## La$_2$Cl$_5$ in No. 11
r2SCAN+rVV10 shifted to the HSE06 gap results
static refractive index n(0): 2.15
ε$_{inf}$: 4.63
n at 589 nm: 1.81
long-wavelength refractive-index anisotropy: 0.295
birefringence at a wavelength of 589 nm: 0.385
photon energy at which the direct absorption coefficient reaches 1 μm⁻¹: 1.38 eV

## SrMg2PtGe in I4mm
r²SCAN results
Pt 5d electron count per atom (filled states): 9.4
occupied Pt 5d band centre relative to E$_F$: -3.03 eV
Ge 4s electron count per atom (filled states): 1.7
occupied Ge 4s band centre relative to E$_F$: -8.22 eV
Ge 4p electron count per atom (filled states): 4.1
occupied Ge 4p band centre relative to E$_F$: -1.99 eV

## CaSi$_2$B$_2$O$_8$ in No. 2, (1-10) face, top layer 2 B, then CaO$_4$
r²SCAN results
scalar surface stress ½ Tr f (positive if tensile): 0.3 N/m

## PtVO$_4$ in No. 65, temperature: 300
r2SCAN+U results
r2SCAN+U BTE 4ph share of heat-carrying phonon scattering at room temperature: 4.2 %
phonon mean free path at 50% cumulative lattice thermal conductivity at room temperature (BTE, r2SCAN+U): 88.9 nm

## Ba$_3$Ga$_2$Si$_2$ in No. 71
r²SCAN results
unscreened free-carrier plasma energy ħω_p: 2.19 eV
minimum Drude plasma frequency over polarization directions: 0.74 eV
lowest plasmon energy: 10.65 eV
solar absorptivity of the opaque material: 59 %
fraction of daylight transmitted by a 10-nm-thick film: 33 %
width of the hyperbolic region: 0.29 eV

## Ba$_3$Al$_2$Sn$_4$ in No. 12
HSE results
theoretical SOC-corrected band gap: 0.00 eV

## Sr$_4$Ca$_3$Au$_2$ in No. 12
r²SCAN results
second-order elastic constant C$_{11}$: 31.1 GPa
second-order elastic constant C$_{12}$: 15.1 GPa
second-order elastic constant C$_{13}$: 13.5 GPa
second-order elastic constant C$_{22}$: 36.0 GPa
second-order elastic constant C$_{23}$: 14.8 GPa
second-order elastic constant C$_{33}$: 29.6 GPa

## TiTaPdCu in P4mm
r²SCAN results
volume: 15.2 A^3/atom

## GaVO4 in C2/m, Sm on Ga's site, in the growth that favours it most
r2SCAN with HSE06 band edges results
remark: further charges may be stable
defect formation energy E^f for a mid-gap Fermi level: 3.13 eV

## Sc3Ga5O12 in Ia-3d
r²SCAN results
second-order elastic constant C$_{11}$: 281 GPa
second-order elastic constant C$_{12}$: 132 GPa
second-order elastic constant C$_{44}$: 94.7 GPa

## YbFe$_2$Ge$_2$ in No. 139
r²SCAN results
electric field gradient V$_{zz}$ at Fe: 0.34 ×10²¹ V/m²
EFG asymmetry parameter η at the Fe site: 0.00
electric field gradient V$_{zz}$ at Ge: 6.61 ×10²¹ V/m²
EFG asymmetry parameter η at the Ge site: 0.00
size of the Ge NMR quadrupolar coupling C$_Q$: 31.3 MHz
highest pure quadrupole resonance frequency of germanium: 5.22 MHz

## ordered Ta$_{1.5}$Nb$_{1.5}$Rh in No. 155
r²SCAN results
Ta 5d PDOS at E$_F$ (states/eV/Ta atom): 0.37
Nb 4d PDOS at E$_F$ (states/eV/Nb atom): 0.49
Rh 4d PDOS at E$_F$ (states/eV/Rh atom): 0.33

## Sr$_3$Ga$_2$O$_6$ in No. 161
r2SCAN+U results
density: 4.69 g/cm^3
decomposition energy (negative if stable): 19 meV/atom

## YZrIn$_2$ in No. 123
r²SCAN results
logarithmic volume derivative of the magnetic moment: 1.15
bulk modulus under hydrostatic loading: 78.4 GPa

## C$_{13}$H$_{14}$O$_3$S$_2$ in No. 4
r2SCAN+rVV10 results
G: 4.0 GPa
Young's modulus E: 10.7 GPa
ν: 0.33
density: 1.46 g/cm^3
bulk modulus under hydrostatic loading: 9.9 GPa
universal anisotropy index A^U: 0.95

## BaPt$_2$Si$_2$ in No. 12
r²SCAN results
Ba 5d PDOS at E$_F$ (states/eV/Ba atom): 0.23
Pt 5d PDOS at E$_F$ (states/eV/Pt atom): 0.20
Si 3p PDOS at E$_F$ (states/eV/Si atom): 0.27

## MgScPt$_4$Si$_2$ in No. 38, neutral antisite Pt on the Si sublattice ($\mathrm{Pt_{Si}}$) (6-fold site), 24-atom host supercell, chemical potentials taken from the elemental phases
mBEEF results
remark: doubtful: it includes the strain energy of another functional's geometry
defect formation energy: 1.85 eV

## NiP$_2$TeO$_9$ in No. 62
r2SCAN+U results
CBM effective mass: 0.99 m_e

## NaLiFe(PO$_4$)F in No. 62
r2SCAN+U shifted to the HSE06 gap results
refractive index n along [100] at λ = 589 nm: 1.63
real part of the refractive index for E ∥ b at 589 nm: 1.62
refractive index along the c axis at 589 nm: 1.63

## AgMoO2(PO4) in P21/c, interstitial O
r2SCAN with HSE06 band edges results
no-phonon line energy for electron trapping by the defect in charge state +1: 2.40 eV
Franck–Condon shift for electron capture at charge +1: 1.00 eV
mean phonon energy of the q → q − 1 electron-capture transition with q = +1: 66 meV
classical NMP barrier (e⁻ capture, initial charge state +1): 0.49 eV
PL peak position for radiative electron capture by the +1 charge state: 1.40 eV
emission linewidth at room temperature for electron capture by the +1 charge state: 0.65 eV

## ordered Mg$_{0.5}$Cd$_{0.5}$Te in No. 8, self-trapped hole (STH)
r2SCAN+rVV10 results
remark: no self-trapped carrier was found
energy gain upon self-trapping: 0.00 eV

## FeSb$_3$(PO$_4$)$_4$ in No. 6
r2SCAN+U shifted to the HSE06 gap results
theoretical excess of the optical onset over the energy gap: 0.31 eV
photon energy at which the direct absorption coefficient reaches 10 μm⁻¹: 3.69 eV
direct absorption coefficient at 589 nm: 0.73 per μm
ideal solar cell efficiency for a 0.5 μm thick absorber with direct absorption only: 14.4 %

## RbCuMnBr6 in C2
r2SCAN+U+rVV10 results
shortest Cu–Br distance: 2.39 Å
shortest Mn–Br distance: 2.46 Å
shortest Rb–Br distance: 3.33 Å

## CdCN$_2$ in No. 166, Mg on the Cd site ($\mathrm{Mg_{Cd}}$), atomic chemical potentials pinned by the products of host decomposition
r2SCAN with HSE06 band edges results
remark: further charges may be stable
defect formation energy ΔH$_D$,q (q = 0, E$_F$ = E$_V$): 0.00 eV